Simulation summary

RuW$_3$ (P2/m, #10); PBE; volume of the unit cell: 62.47 Å³; number of atoms in the cell: 4
Ni$_2$PtSi (I$\bar{4}$m2, #119); PBEsol; unit cell volume (8 atoms): 94.33 Å³
Ag$_4$CuCd (C2/m, #12); PET-MAD-S 1.6 (machine-learned potential); unit cell volume (12 atoms): 202.1 Å³
Bi$_2$O$_2$Se (I4/mmm, #139); r2SCAN+D3(BJ); cell volume V (10 atoms): 183.1 Å³; volume per atom: 18.31 Å³
AgLiSb (F$\bar{4}$3m, #216); r2SCAN; unit cell volume (12 atoms): 259.4 Å³
Fr$_2$AsOCl$_4$F (I4mm, #107); PET-MAD-S 1.6 (machine-learned potential); volume of the conventional unit cell (Z = 2): 495.2 Å³; volume per atom: 27.51 Å³
ordered GeS$_{0.8}$Se$_{0.2}$ (I4/mmm, #139); PBEsol; volume of the conventional unit cell (20 atoms): 390.8 Å³; volume per atom: 19.54 Å³
BiLaBa$_2$O$_6$ (R$\bar{3}$, #148); vdW-DF; volume of the unit cell (hexagonal axes, 30 atoms): 554.3 Å³
Cs3PdH (Pm-3m); r2SCAN; unit cell volume: 193.2 Å³; number of atoms in the cell: 5
Pb$_3$PdP$_4$ (I$\bar{4}$2m, #121); r2SCAN; conventional cell volume: 426.8 Å³; number of formula units Z: 2
Pu$_2$SbP (P4/mmm, #123); PET-OMat-S (machine-learned potential); conventional cell volume: 107.2 Å³; number of formula units Z: 1
ScY$_2$S$_3$ (P$\bar{3}$m1, #164); PBEsol; unit-cell volume (Z = 1): 115.4 Å³
MoV$_2$Si (Ama2, #40); r2SCAN; unit cell volume: 213.6 Å³; number of atoms in the cell: 16; volume per atom: 13.35 Å³
Be$_2$Cd$_6$Se$_5$Te$_3$ (P3m1, #156); r2SCAN; unit-cell volume (16 atoms): 450.7 Å³
AlZnTa$_2$ (I4/mmm, #139); HSE06; conventional cell volume: 131.0 Å³; number of atoms in the cell: 8
chrisstanleyite Pd$_3$Ag$_2$Se$_4$; HSE06; unit cell volume (18 atoms): 351.7 Å³
Ta$_6$GeSi$_2$ (P$\bar{6}$2m, #189); HSE06; conventional cell volume (9 atoms): 148.1 Å³; volume per atom: 16.45 Å³
SnHf$_3$ (Pm$\bar{3}$n, #223); PET-OMat-S (machine-learned potential); unit-cell volume: 174.7 Å³; number of atoms in the cell: 8; volume per atom: 21.84 Å³
alpha-YbH$_2$; r2SCAN; conventional cell volume (Z = 4): 131.5 Å³
B$_4$N$_3$As (Imm2, #44); GFN1-xTB (tight binding) (remark: doubtful: it relaxed to a cell whose proportions differ from the given one's by over 8%); cell volume (16 atoms): 164.9 Å³; volume per atom: 10.31 Å³
Al$_3$AgSc$_4$ (I4/mmm, #139); PET-OMat-S (machine-learned potential) (remark: doubtful: it relaxed to a cell whose proportions differ from the given one's by over 8%); unit cell volume: 316.4 Å³; number of formula units Z: 2
Al$_7$P$_3$As$_2$Sb$_2$ (R3m, #160); GFN1-xTB (tight binding); unit cell volume (hexagonal axes): 942.6 Å³; number of formula units Z: 3
VTlO$_3$ (Pbcm, #57); PBE+U; unit-cell volume: 362.4 Å³; number of formula units Z: 4
MnCo$_3$O$_4$ (R$\bar{3}$m, #166); r2SCAN+U; cell volume (hexagonal axes, Z = 3): 239.5 Å³
DyMo2Fe10 (Immm); PBE; volume of the conventional unit cell (26 atoms): 344.0 Å³
Nb2VMo (Fm-3m); SevenNet-0 (machine-learned potential); cell volume: 263.9 Å³; number of atoms in the cell: 16
SrPa2Se5 (I4/mcm); r2SCAN+rVV10; volume of the conventional unit cell (Z = 4): 821.8 Å³; volume per atom: 25.68 Å³
SrNaSb (P6$_3$/mmc, #194); LDA; cell volume V (Z = 2): 178.8 Å³
WS$_3$ (P$\bar{4}$2$_1$m, #113); PBE+D3(BJ); unit-cell volume: 480.6 Å³; number of atoms in the cell: 16
SiC$_7$ (P$\bar{4}$3m, #215); PBE; unit cell volume (8 atoms): 55.30 Å³; volume per atom: 6.912 Å³
GaMg (Pm$\bar{3}$m, #221); WC; unit cell volume: 38.26 Å³; number of atoms in the cell: 2
ScYLa$_2$O$_6$ (P2$_1$/c, #14); PBEsol; unit cell volume (Z = 2): 280.3 Å³; volume per atom: 14.01 Å³